DFT results

Ca2MgPt3Si4 (P-4m2)
functional: r2SCAN meta-GGA
DOS(EF) (with SOC): 0.39 per eV per atom
cohesive energy with SOC: 4.85 eV per atom

ordered YSb₀.₂As₀.₈ (Immm, orthorhombic), cell parameters taken from Sc₅SbAs₄
functional: HSE06 hybrid DFT
theoretical band gap Eg: 0.00 eV

CaGaF₅ (C2/c, monoclinic)
functional: r2SCAN meta-GGA
maximum polar LO phonon wavenumber: 681 cm⁻¹

BaZnPF (P4/nmm, tetragonal), fluorine vacancy (V_F)
functional: HSE06 hybrid DFT
(+/0) level relative to the valence band maximum: 1.21 eV
donor ionization energy (+/0): 0.01 eV

a-As₁₅Ge₁₂Se₆₃Te₁₀
functional: r2SCAN+rVV10
remark: a learned potential made the glass; this method failed its lab check; its conductivities tend to be low
AF thermal conductivity at 600 K: 0.136 W/m-K

NaSi₃BO₈ (P1̄, triclinic), electron carriers
functional: HSE06 with spin–orbit coupling
Seebeck coefficient S at T = 900 K and doping concentration 1e+18 cm⁻³: -549 μV/K
Seebeck coefficient S at T = 900 K and doping concentration 1e+19 cm⁻³: -352 μV/K
Seebeck coefficient S at T = 900 K and doping concentration 1e+20 cm⁻³: -168 μV/K

DyMoO₄Cl (C2/m, monoclinic), dysprosium antisite on the molybdenum site (Dy_Mo)
functional: r2SCAN with HSE06 band edges
remark: further charges may be stable
unpaired electron count excluding 4f shells at charge +3: 0.00
unpaired electron count excluding 4f shells at charge +2: 1
unpaired electron count excluding 4f shells at charge +1: 0.00
unpaired electron count excluding 4f shells at charge -1: 0.00
unpaired electron count excluding 4f shells at charge -2: 1
unpaired electron count excluding 4f shells at charge -3: 0.00

CsFePO4·6H2O (P1)
functional: r2SCAN+U
theoretical smallest valence-to-conduction band separation at the same k-point: 3.34 eV